With HSE06+D3, we obtain for a sheet of Hf2SSe3 (P2/m) (1 layer) a cleavage energy of 0.24 J/m2.

With hybrid DFT (HSE06), we obtain for NiNbTi2 (P4/mmm) a volume of 15.4 Å³/atom.

Calculations on Al3P2As (Imm2) with HSE12s yield a calculated band gap of 2.12 eV.

With DFT (r2SCAN), we obtain for Nb2CTeSe (P3m1) a resistivity rise at 300 K of 0.38 % per K, a resistivity at 77 K of 14 μΩ cm, a resistivity of 8nm wire along best of three axes at 300 K of 100 μΩ cm, a current weighted mean free path at 300 K of 5.9 nm, a Drude lifetime at 300 K of 13 fs and an electronic thermal conductivity by Wiedemann Franz at 300 K of 7.0 W/(m K).